First-principles data

We ran SevenNet-l3i5 (machine-learned potential) on CsOsF6 (R-3m) and found that its cell volume V (hexagonal axes, 24 atoms) is 460.2 Å³ and its volume per atom is 19.18 Å³. We ran optB88-vdW on AuCoO2 (R-3m) and found that its volume of the conventional unit cell (hexagonal axes) is 136.3 Å³ and its number of formula units Z is 3. We ran HSE06 hybrid DFT on B3P2Bi (P3m1) and found that its unit cell volume is 171.1 Å³ and its number of atoms in the cell is 12. We ran DFT (PBE) on Au and found that its cell volume V (4 atoms) is 72.64 Å³ and its volume per atom is 18.16 Å³. When Fe3Rh3Pt2 (P4/mmm) is calculated with r2SCAN meta-GGA, the unit cell volume (Z = 1) is 109.4 Å³ and the volume per atom is 13.68 Å³. We ran DFT (PBEsol) on Cr3Co (Pm-3n) and found that its unit cell volume (Z = 2) is 87.08 Å³ and its volume per atom is 10.89 Å³. We ran PBEsol+D3 on NaAgIn2Se3Te (P1) and found that its unit cell volume is 225.3 Å³ and its number of formula units Z is 1. We ran r2SCAN meta-GGA on Ba2YbTaO6 (I4/m) and found that its unit cell volume (20 atoms) is 296.0 Å³.